Simulation summary

| Formula | Symmetry | Case | Method | Remark | Result |
|---|---|---|---|---|---|
| Ag1 Fe1 O8 S2 | C2/m | - | r²SCAN+U | - | S–O nearest-neighbor distance 1.44 angstrom; Fe–O nearest-neighbor distance 1.97 angstrom; Ag–O nearest-neighbor distance 2.40 angstrom |
| Ca5 Cu2 O12 Rh2 | P1 | - | r²SCAN | - | K_0 98 GPa |
| Hg2Nb2O7 pyrochlore | - | - | r²SCAN | - | bulk/shear modulus ratio 2.24; compressional wave velocity 5.76 km s⁻¹; transverse wave speed c_T 3.05 km s⁻¹; mean sound velocity v_m 3.40 km s⁻¹; Debye temperature θ_D 430 K; theoretical minimum κ_L 1.2 W m-1 K-1 |
| CuIr2Te4 | Fd-3m | - | r²SCAN | - | shear modulus G 29.8 GPa; elastic modulus (E) 80.2 GPa; Poisson's ratio 0.35; ρ_calc 9.40 g/cm3; bulk modulus B 86.9 GPa; elastic anisotropy (universal index) 0.16 |
| Cs1 O1 Rb5 Te2 | Cm | - | r²SCAN+D3(BJ)-ATM | - | average electron effective mass 0.32 m0 |
| Ba1 Ni1 P2 Ru1 | I-4m2 | - | r²SCAN | - | absorptive part ε_2 of the interband dielectric function averaged from 800 to 2500 nm 19 |
| SiC | F-43m | Ta migration by the interstitial mechanism, 3C, charge +1 | r²SCAN | r2SCAN's barrier changed by -0.30 eV from the smaller supercell to the larger, so it may not be converged in the cell's size; In r2SCAN, at the lowest form, the triplet lies only +0.33 eV from the closed shell before it relaxes, and it has a path only in the smaller cell | migration barrier for 3D diffusion 1.24 eV |
| Ni7 Pt5 | P1 | - | r²SCAN | - | enthalpy of formation -0.08 eV per atom |
| Hf2 N6 Nb3 Ta1 | P3m1 | Ti_Hf defect (site 1 of 2), 1-in-8 replacement | BEEF-vdW | doubtful: it includes the strain energy of another functional's geometry | substitutional energy -0.06 eV |
| Ge1 In3 Sc4 | Pmm2 | - | r²SCAN | - | mean Sc Bader volume 13.4 Å³; mean In Bader volume 32.9 Å³; mean Ge Bader volume 31.0 Å³ |
| Th2SnGeTe2 | P4/nmm | - | r²SCAN | - | magnetization M 0.00 μB/atom |
| Im-3m Na(100) on P63/mmc PtSb(10-10) | - | - | r²SCAN+rVV10 | - | ideal work of separation (W_sep) 1.28 J m⁻²; d_min (film–substrate) 2.93 angstrom; contact potential difference V_CPD -1.97 eV |